Computed values

r²SCAN+rVV10 gives Co3 Fe4 Mn1 (space group #229) a unit cell volume of 182.9 Å³ and a number of formula units Z of 2. PBEsol predicts that Co1 Ta7 (space group #229) has a unit cell volume of 266.7 Å³ and a number of formula units Z of 2. PBEsol gives Ca3 Se4 Sn1 (space group #123) a unit cell volume of 205.6 Å³ and a number of atoms in the cell of 8. HSE06 gives Pb2 S5 Se1 Zn4 (space group #160) a conventional cell volume (hexagonal axes) of 892.6 Å³ and a number of formula units Z of 3. PBEsol predicts that Ga3AlNSb3 (space group Pmm2) has a volume of the conventional unit cell (Z = 1) of 187.5 Å³. SevenNet-l3i5+D3(BJ) (machine-learned potential) gives TiP2O6F2 (space group P-3m1) a cell volume of 143.4 Å³ and a number of atoms in the cell of 11. PET-OMat-S (machine-learned potential) gives Ag1 Cu1 Hg1 Se4 Si1 (space group #82) a volume of the unit cell (Z = 2) of 397.7 Å³ and a volume per atom of 24.86 Å³. r²SCAN+rVV10 gives As1 Se4 Y5 (space group #71) a unit-cell volume (20 atoms) of 475.6 Å³. r2SCAN predicts that F1 I1 O1 Pb2 (space group #67) has a volume of the conventional unit cell of 481.4 Å³ and a number of formula units Z of 4. MACE-MPA-0 (machine-learned potential) predicts that Cr1 Ni9 Rh2 (space group #123) has a unit cell volume of 140.3 Å³ and a number of formula units Z of 1. HSE06+D3 predicts that alpha-oxygen (O) has a volume of the conventional unit cell (4 atoms) of 75.50 Å³. PBEsol gives Au1 Ir2 Ti1 (space group #123) a cell volume of 58.84 Å³ and a number of atoms in the cell of 4. rigid-ion Morse (force field) gives cubic SrTiO3 a volume of the conventional unit cell of 60.36 Å³ and a number of atoms in the cell of 5. PET-MAD-S 1.6+D3(BJ) (machine-learned potential) gives Bi1 F5 (space group #194) a cell volume V (12 atoms) of 207.8 Å³. BLYP gives B1 In2 O12 P3 (space group #176) a conventional cell volume of 488.2 Å³ and a number of formula units Z of 2. r2SCAN gives Co1 F4 Na2 (space group #55) a unit-cell volume (Z = 2) of 167.4 Å³ and a volume per atom of 11.96 Å³. B3PW91 gives La2YLuO4Te2 (space group Amm2) a volume of the conventional unit cell of 412.3 Å³ and a number of formula units Z of 2. PBE gives Lu1 O8 Ta2 Y1 (space group #3) a unit cell volume of 150.4 Å³ and a number of atoms in the cell of 12. HSE06 gives InAl5As3P3 (space group P3m1) a unit cell volume (Z = 1) of 270.2 Å³. r2SCAN gives ReO3-type WO3 a conventional cell volume (4 atoms) of 54.83 Å³. LDA predicts that Cd1 Se5 Sn4 (space group #139) has a volume of the unit cell of 511.5 Å³ and a number of formula units Z of 2. MS1 predicts that Ba1 O6 Pt1 W1 (space group #149) has a volume of the conventional unit cell of 140.0 Å³ and a number of atoms in the cell of 9. r2SCAN gives Sc4PbGe3 (space group Cm) a cell volume of 330.2 Å³ and a number of formula units Z of 2. PET-OMat-S (machine-learned potential) gives Pb3 Se2 Sn2 Te3 (space group #44) a unit cell volume of 648.4 Å³ and a number of formula units Z of 2.